MgCu2-type cerium dialuminide by AM05 => conventional cell volume (24 atoms) 487.0 Å³
C10H16Cl2N4O8 [P-1] by r²SCAN+rVV10 => conventional cell volume 366.0 Å³, number of atoms in the cell 40
Au2CmBr5 [Fddd] by r²SCAN+rVV10 => conventional cell volume 3945 Å³, number of atoms in the cell 128, volume per atom 30.82 Å³
Hf2Ru [I4/mmm] by PBEsol => conventional cell volume 107.5 Å³, number of formula units Z 2
Gd8InAl7O24 [P-1] by r2SCAN => conventional cell volume (40 atoms) 430.8 Å³
Ca2MgNi3N3 [P4_2/mmc] by r2SCAN => conventional cell volume (18 atoms) 246.6 Å³
Nb2Zr4B3C [C2] by WC => conventional cell volume 307.4 Å³, number of atoms in the cell 20
LaScTe [P4/nmm] by PBE => conventional cell volume (Z = 2) 168.8 Å³, volume per atom 28.13 Å³
CuUCl6 [C2/m] by r²SCAN+U+rVV10 => conventional cell volume (16 atoms) 401.0 Å³
Sr2LaBiO6 [P2_1/c] by r²SCAN+rVV10 => conventional cell volume 314.6 Å³, number of formula units Z 2, volume per atom 15.73 Å³
ZrHf3C4 [Pmmm] by PET-OMat-S (machine-learned potential) => conventional cell volume 101.3 Å³, number of atoms in the cell 8
Na2Ga2GeSn [P-6m2] by SevenNet-l3i5 (machine-learned potential) => conventional cell volume 133.6 Å³, number of formula units Z 1
TlAs [C2/m] by r²SCAN+rVV10 => conventional cell volume (Z = 4) 217.8 Å³
V2GeAs3 [C2/m] by r2SCAN => conventional cell volume (Z = 4) 386.4 Å³
Sn5SiAs6 [Cm] by HSE06+D3(BJ) => conventional cell volume (24 atoms) 602.5 Å³
Rb4La2BiSbF16 [P1] by PBEsol => conventional cell volume (48 atoms) 793.4 Å³